Formula & Space group & Theory & Computed band gap [eV] & measured \\
\hline
Rb6AlSb3 & P21/m & r2SCAN+rVV10 & 0.7 & - \\
cassiterite (SnO$_{2}$) & - & PBE0@PBE & 3.4 & band gap 3.5 eV (n-type electrode) \\